Computed values

Task: estimate the r2SCAN result for monoclinic Au1 Mg8 Rh2 in C2/m, monoclinic.
Answer: Rh 4d partial density of states at the Fermi level per eV per Rh atom 0.31 and Au 5d partial density of states at the Fermi level per eV per Au atom 0.046

Q: What does r2SCAN with spin–orbit coupling give for holes in orthorhombic Ag1 Ba1 S3 Y1 in Cmcm, orthorhombic?
A: The thermopower S with 1e+18 carriers/cm³ at 900 K is 712 uV/K, the thermopower S with 1e+19 carriers/cm³ at 900 K is 514 uV/K, the thermopower S with 1e+20 carriers/cm³ at 900 K is 321 uV/K and the thermopower S with 1e+21 carriers/cm³ at 900 K is 149 uV/K.

Task: estimate the LDA result for monoclinic Cu1 Ga1 Ti4 Zn6 in P2/m, monoclinic (SL with (m, n) = (1, 1)) (remark: doubtful: it includes the strain energy of another functional's geometry).
Answer: enthalpy of formation -0.22 eV per atom

Q: What does r2SCAN shifted to the HSE06 gap give for triclinic Al1 Cr1 Gd3 S7 in P1, triclinic?
A: The theoretical absorption threshold measured from the band-gap energy is 0.10 eV, the lowest photon energy with direct absorption coefficient α_dir ≥ 10 μm⁻¹ is 2.38 eV, the direct optical absorption coefficient α at λ = 589 nm is 1.0 per μm and the maximum theoretical PV efficiency for a 0.5-micrometer-thick absorber (direct absorption only) is 21.5 %.